Cd<sub>5</sub>Se<sub>3</sub>Te<sub>2</sub> in Imm2, +1.6% equibiaxial strain in (010) by bond-order (force field) → energy relative to the unstrained cell 3.475 meV/atom, mean in-plane stress, positive in tension 1.173 GPa
VAu<sub>2</sub> in Cmcm, under biaxial strain of -1.5% in the (001) plane, other dimensions fixed by DFT-PBEsol (remark: doubtful: the cell's symmetry or starting geometry may have kept it from a lower structure) → energy relative to the unstrained cell 9.661 meV/atom
PdAuAgIn in I-4m2, under biaxial strain of -3.6% in the (100) plane, other dimensions fixed by SevenNet-0 (machine-learned potential) → energy relative to the unstrained cell 40.53 meV/atom, mean in-plane stress, positive in tension -11.15 GPa
LiN3 in R-3m, +2.25% shear strain between [0001] and [1-100] by DFT-PBEsol → energy relative to the unstrained cell -0.262 meV/atom, shear stress -0.325 GPa
MgGa<sub>2</sub>HfO<sub>6</sub> in R3, +2.4% axial strain along [11-20] at fixed cross-section by DFT-PBEsol → energy relative to the unstrained cell 5.787 meV/atom, uniaxial stress, positive in tension 7.210 GPa
α′-Ag<sub>3</sub>In, [110], [001] shear strain component = +3.6% by DFT-HSE06 (remark: doubtful) → energy relative to the unstrained cell 3.920 meV/atom
Ag<sub>2</sub>TeCl<sub>6</sub> in R-3, +0.5% equibiaxial strain in (11-20) by r2SCAN+D3(BJ) → energy relative to the unstrained cell -0.004 meV/atom, mean in-plane stress, positive in tension 0.136 GPa
SrSbVO5 in P-1, -3% biaxial strain in the (100) plane, other dimensions held by SevenNet-0 (machine-learned potential) → energy relative to the unstrained cell 6.215 meV/atom, mean in-plane stress, positive in tension -2.240 GPa
Cu<sub>5</sub>AuAg<sub>2</sub>In<sub>6</sub>Sn<sub>2</sub> in Fmm2, under biaxial strain of +2.4% in the (010) plane, other dimensions fixed by PET-OMAD-S (machine-learned potential) → energy relative to the unstrained cell 10.57 meV/atom, mean in-plane stress, positive in tension 3.517 GPa
Cd<sub>3</sub>HgZn<sub>2</sub>Te<sub>6</sub> in Cm, +2% equibiaxial strain in (100) by Stillinger-Weber (force field) → energy relative to the unstrained cell 4.943 meV/atom, mean in-plane stress, positive in tension 1.227 GPa
In<sub>3</sub>BN<sub>3</sub>P in P3m1, under biaxial strain of +2% in the (11-20) plane, other dimensions fixed by r2SCAN+SOC → energy relative to the unstrained cell 12.18 meV/atom, mean in-plane stress, positive in tension 6.316 GPa
MoO3 in Cmcm, +1% uniaxial strain along [010], other dimensions held by r2SCAN+rVV10 → energy relative to the unstrained cell -0.026 meV/atom, uniaxial stress, positive in tension 0.380 GPa
SrPd<sub>4</sub>O<sub>8</sub> in R-3m, +1.5% equibiaxial strain in (0001) by AM05 → energy relative to the unstrained cell 4.397 meV/atom, mean in-plane stress, positive in tension 2.982 GPa
C<sub>3</sub>Si in Pmma, under biaxial strain of +4.5% in the (001) plane, other dimensions fixed by SevenNet-l3i5 (machine-learned potential) (remark: doubtful: it relaxed to a cell whose proportions differ from the given one's by over 8%) → energy relative to the unstrained cell 46.79 meV/atom, mean in-plane stress, positive in tension 19.00 GPa
KNbO3 in Pm-3m, -1% uniaxial strain along [001] by DFT (LDA) → energy relative to the unstrained cell 1.711 meV/atom, uniaxial stress, positive in tension -4.505 GPa
SnGe<sub>4</sub>Se<sub>5</sub> in C2/m, under uniaxial strain of +0.5% in the [100] direction by DFT-PBEsol → energy relative to the unstrained cell 0.115 meV/atom, uniaxial stress, positive in tension 0.373 GPa
Co3Pt2PdNi2 in Pmmm, +1.2% uniaxial strain along [001] by EAM (force field) → energy relative to the unstrained cell 0.500 meV/atom, uniaxial stress, positive in tension 1.109 GPa
Y<sub>2</sub>Sc<sub>2</sub>AlN<sub>5</sub> in R3m, under uniaxial strain of +1% in the [1-100] direction by PET-OMAD-S+D3(BJ) (machine-learned potential) → energy relative to the unstrained cell 1.089 meV/atom, uniaxial stress, positive in tension 3.028 GPa
Mn<sub>16</sub>SnGe in C2/m, under uniaxial strain of +2.4% in the [010] direction by PET-OMat-S (machine-learned potential) → energy relative to the unstrained cell 3.723 meV/atom, uniaxial stress, positive in tension 4.036 GPa
Al<sub>2</sub>NP in R3m, under biaxial strain of -3.6% in the (0001) plane, other dimensions fixed by r2SCAN+rVV10 → energy relative to the unstrained cell 36.42 meV/atom, mean in-plane stress, positive in tension -11.10 GPa
Cd2SnGeP4 in I-4, +1.2% biaxial strain in the (100) plane by DFT (LDA) → energy relative to the unstrained cell 1.887 meV/atom, mean in-plane stress, positive in tension 1.154 GPa
bixbyite In<sub>2</sub>O<sub>3</sub> in Ia-3, -1.2% equibiaxial strain in (001) by DFT-PBEsol → energy relative to the unstrained cell 2.877 meV/atom, mean in-plane stress, positive in tension -2.956 GPa
MgMnNi4Au2N2 in I4/mmm, -2% biaxial strain in the (100) plane by DFT-HSE06 (remark: not the ground state; doubtful) → energy relative to the unstrained cell 8.933 meV/atom, mean in-plane stress, positive in tension -6.004 GPa
wurtzite BeO in P6<sub>3</sub>mc, [1-100], [11-20] shear strain component = +6.75% by Tersoff (force field) → energy relative to the unstrained cell 19.09 meV/atom, shear stress 12.46 GPa
tetragonal HfO<sub>2</sub>, [001], [110] shear strain component = +1.8% by DFT-PBEsol → energy relative to the unstrained cell 0.369 meV/atom, shear stress 0.599 GPa
NaRb<sub>2</sub>TlF<sub>6</sub> in R-3, -2.25% equibiaxial strain in (0001) by DFT-r2SCAN → energy relative to the unstrained cell 3.519 meV/atom, mean in-plane stress, positive in tension -1.515 GPa
MgAl<sub>2</sub>GeN<sub>4</sub> in I-42m, under biaxial strain of +3% in the (100) plane, other dimensions fixed by DFT-PBEsol → energy relative to the unstrained cell 23.17 meV/atom, mean in-plane stress, positive in tension 10.58 GPa
AgAu<sub>2</sub>TeSe<sub>3</sub>I in Cm, under uniaxial strain of -1.5% in the [001] direction by DFT-PBEsol → energy relative to the unstrained cell 0.112 meV/atom, uniaxial stress, positive in tension -0.081 GPa
FePSe in P2<sub>1</sub>/c, +1.5% axial strain along [001] at fixed cross-section by DFT-r2SCAN → energy relative to the unstrained cell 3.447 meV/atom, uniaxial stress, positive in tension 5.183 GPa
BeZn4SeTe4 in Imm2, +1.5% biaxial strain in the (100) plane, other dimensions held by DFT-PBEsol → energy relative to the unstrained cell 4.538 meV/atom, mean in-plane stress, positive in tension 1.837 GPa
FrNa<sub>2</sub>AsS<sub>4</sub> in I-42m, +2.25% equibiaxial strain in (100) by DFT-r2SCAN → energy relative to the unstrained cell 3.266 meV/atom, mean in-plane stress, positive in tension 0.767 GPa
A-type La<sub>2</sub>O<sub>3</sub>, under uniaxial strain of +3% in the [11-20] direction by PET-OMAD-S (machine-learned potential) (remark: doubtful: it relaxed to a cell whose proportions differ from the given one's by over 8%) → energy relative to the unstrained cell 7.820 meV/atom, uniaxial stress, positive in tension 3.080 GPa